Simulation summary

Au$_{2}$Nb$_{3}$ (space group I4/mmm)
functional: r2SCAN
S$_{11}$ + S$_{12}$ at 0 K: 3.63 1/TPa
S$_{13}$ at 0 K: -1.79 1/TPa
S$_{33}$ at 0 K: 5.35 1/TPa

GaSe (gallium selenide) (space group C2/m), at 300 K
functional: r2SCAN+rVV10
median mean free path (MFP) of heat-conducting phonons: 62 nm
median heat-carrier speed: 1.8 km s⁻¹
median τ of heat-carrying phonons: 31 ps

CoYSb (space group Pnma)
functional: r2SCAN
average cobalt spin moment with its induced spin polarisation included: 0.99 Bohr magnetons

CuLa$_{2}$BaO$_{5}$ (space group I4cm)
functional: r2SCAN+U
avg. Bader charge (Ba): 1.56 e
avg. Bader charge (La): 2.07 e
avg. Bader charge (Cu): 1.04 e
avg. Bader charge (O): -1.35 e

AcMnCsBr$_{6}$ (space group P$\bar{3}$1c)
functional: r2SCAN+U+rVV10
occupation n_5p per Cs atom: 6.0
centre of gravity of the occupied Cs 5p states with respect to the top of the valence band: -6.72 eV
occupation n_3d per Mn atom: 5.2
centre of gravity of the occupied Mn 3d states with respect to the top of the valence band: -2.94 eV
occupation n_6d per Ac atom: 1.6
occupation n_5f per Ac atom: 0.4

As$_{2}$O$_{5}$ (arsenic pentoxide) (space group C2/c)
functional: r2SCAN+rVV10
enthalpy of formation: -1.20 eV atom⁻¹
measured: As2O5 (P212121): formation enthalpy -921 kJ/mol (298 K)

periclase (magnesium oxide), magnesium vacancy neighboring a substitutional aluminum impurity at the magnesium site
functional: PBE0
(2+/1+) charge transition level above the VBM: 0.39 eV
(1+/0) charge transition level above the VBM: 0.83 eV
(0/1-) charge transition level above the VBM: 1.11 eV

Ca$_{2}$Ga$_{2}$O$_{5}$ (010)/MgPdF$_{6}$ (01$\bar{1}$2)
functional: r2SCAN+rVV10
work of separation: 1.35 J/m^2
shortest film–substrate distance: 1.87 Å
interface dipole (ID): -0.861 eV

ScBaN$_{3}$ (space group Pm$\bar{3}$m)
functional: HISS
calculated bandgap energy: 0.00 eV

LiGeBO4 (space group I-4)
functional: r2SCAN
remark: signs depend on the cell's orientation
ionic Pockels tensor component r$_{51}$^ion: -0.56 pm/V
ionic Pockels tensor component r$_{13}$^ion: -0.51 pm/V
ionic Pockels tensor component r$_{41}$^ion: -0.17 pm/V
ionic Pockels tensor component r$_{63}$^ion: -0.46 pm/V

Zn$_{2}$Pd$_{8}$Hf (space group C2/m)
functional: r2SCAN
electric field gradient V$_{zz}$ at Hf: -2.26 ×10²¹ V/m²
quadrupole asymmetry parameter for hafnium: 0.66
unsigned quadrupole coupling constant (QCC) of Hf: 184 MHz
highest-frequency Hf NQR line: 37.6 MHz
electric field gradient V$_{zz}$ at Zn: -1.82 ×10²¹ V/m²
quadrupole asymmetry parameter for zinc: 0.25

MgB$_{4}$ (magnesium tetraboride) (space group Pnma)
functional: r2SCAN
highest phonon frequency ω$_{max}$: 1135 cm^-1
highest LO phonon frequency at Γ: 1135 cm^-1
average phonon frequency: 593 cm^-1
θ$_{D}$ (from mean phonon frequency): 1138 K
widest gap in the phonon density of states: 68 cm^-1
E$_{ZPE}$: 110.3 meV per atom

Sn$_{3}$PdBa$_{2}$ (space group Fmmm)
functional: PBEsol
electronic density of states near the Fermi level (within about 0.4 eV): 0.558 states/eV per atom

Al$_{4}$Co$_{5}$V (space group P4/mmm)
functional: r2SCAN
modulus of rigidity: 110 GPa
modulus of elasticity: 274 GPa
ν: 0.25
D$_{calc}$: 6.51 g/cm^3
bulk modulus B: 182 GPa
universal anisotropic index: 0.73

Ga$_{4}$InP$_{3}$Sb$_{2}$ (space group R3m)
functional: SG4
remark: without LO-TO splitting
highest-frequency Γ mode without LO–TO splitting: 356 cm^-1

AlInSrGe$_{2}$ (space group P3m1)
functional: r2SCAN
avg. Bader charge (Sr): 1.40 e
avg. Bader charge (In): 0.38 e
avg. Bader charge (Al): 1.49 e
avg. Bader charge (Ge): -1.63 e